{"formula": "Ni₂PtS₆", "sg": "No. 12", "xc": "r²SCAN+rVV10", "conduction-band effective mass [m_0]": 0.62}
{"formula": "TiPtIn", "sg": "P-62m", "xc": "PBEsol", "ρ [g/cm3]": 11.44, "mean nearest-neighbour distance [Å]": 2.726, "lattice constant a [Å]": 7.474, "c-axis lattice parameter [Å]": 3.220, "mean distance between the titanium site and the 11 closest atoms [Å]": 2.933}
{"formula": "glaserite-type rubidium lutetium double phosphate", "xc": "r2SCAN", "ΔHf [eV per atom]": -2.78}
{"formula": "CsY₁₀C₄I₁₈", "sg": "No. 2", "xc": "r²SCAN+rVV10 shifted to the HSE06 gap", "direct absorption coefficient at 589 nm [per μm]": 1.4}
{"formula": "Cr2B9P13", "sg": "P3m1", "xc": "r2SCAN", "bulk modulus K [GPa]": 151}
{"formula": "Cu₂MgSiTeSe₃", "sg": "No. 8", "xc": "HSE06+SOC", "undoped electrical conductivity over relaxation time at 900 K [×10¹⁸ per Ω m s]": 0.00012}
{"formula": "CsK₂Sr₂Cl₇", "sg": "No. 12", "xc": "r²SCAN+rVV10", "theoretical band gap Eg [eV]": 5.25}
{"formula": "Ti5VCo4", "sg": "P4/mmm", "xc": "r2SCAN", "wavelength of the reflectance dip [nm]": 630, "reflectivity at the dip [%]": 49}
{"formula": "SRO", "sg": "No. 186", "xc": "r2SCAN", "conduction-band effective mass [m_0]": 2.60}
{"formula": "aluminum vanadate", "sg": "No. 82", "xc": "r2SCAN", "E_hull [meV atom⁻¹]": 40, "cohesive energy of the solid [eV per atom]": 6.09, "ρ [g/cm3]": 1.93}
{"formula": "hexagonal NbSe₂(0001) on a monoclinic TaAs₂(10-1) substrate, coincidence cell 2", "xc": "r²SCAN+rVV10", "separation work [J/m2]": 0.381, "shortest film–substrate distance [Å]": 2.69, "contact potential Vc [eV]": 0.656}
{"formula": "SrLaTi₂O₆", "sg": "No. 121", "xc": "HSE06", "theoretical spin-resolved band gap (one channel) [eV]": 4.76}